With DFT (r2SCAN), we obtain for NiSiZr$_4$ [I422] a width of hyperbolic range of 0.00 eV and a mean interband ε2 from 800 to 2500 nm of 52.

With DFT (r2SCAN), we obtain for an In$_7$LaPt$_2$(1 0 1) slab [I4/mmm] (top layer a half layer of In, then In and In) a tensile surface stress averaged over directions of 0.8 N/m.

With vdW-DF-cx, we obtain for H$_6$MnNa$_3$ [R$\bar{3}$] a magnetic moment of 0.20 μB per atom.

Calculations on P$_2$S$_6$TlY [P2$_1$] with r2SCAN shifted to the HSE06 gap yield an onset of direct absorption at 1 per μm of 3.29 eV, a computed onset above band gap of 0.31 eV, an onset of direct absorption at 10 per μm of 3.83 eV, a direct absorption at 589 nm of 0.00 per μm and an efficiency of an ideal solar cell 0.5 μm thick by direct absorption of 2.1 %.

Calculations on Mn$_5$MoV$_6$ [Immm] with DFT (r2SCAN) yield a magnetisation of 0.087 T and a spin polarisation at Fermi level of -27 %.

With r2SCAN+rVV10, we obtain for NpRb$_3$Se$_6$Sr$_2$ [C2/m] an elastic constant (C46) of 8.1 GPa.

With DFT (r2SCAN), we obtain for TaVGe [P4/nmm] a resistivity times mean free path, ρλ (along c) of 14.10 10⁻¹⁶ Ω m².

With r2SCAN-L, we obtain for the (100) surface of MgTi2Ga2 [P4/mbm] (3.5 Å film) a density of states within about 0.2 eV of the Fermi level of 1.531 states/eV per atom.

Calculations on MgCd4S5 [I-4m2] with DFT-PBEsol (remark: without LO-TO splitting) yield a highest zone-center phonon of 357 cm⁻¹.

With r2SCAN+rVV10, we obtain for Ba$_6$S$_{14}$Zn$_6$Zr [I4/mcm] (at 600 K) a cubic forces at classical thermal displacements percent of harmonic of 28, a four phonon percent of heat carrying phonons scattering of 15 and a tunnelling percent of conductivity of 41.

Calculations on Zr6RhZn [R-3] with DFT (r2SCAN) yield a colour CIELAB (L*) of 84, a colour CIELAB (a*) of 0.00, a colour CIELAB (b*) of 6 and a colour CIELAB (C*) of 6.

Calculations on P-4m2 Ga2AsP(001) [zincblende (100)] on I41/amd TiO2(112) with r2SCAN+rVV10 with HSE06 band edges yield a valence offset (film less substrate) of 3.32 eV and a conduction offset (film less substrate) of 1.48 eV.